First-principles data

r2SCAN+rVV10 predicts that NaZn₂GaSe₄ [No. 82] (remark: the crystal is unstable) has an energy release (−ΔE) on reactive uptake of O₂ of 5.63 eV per molecule.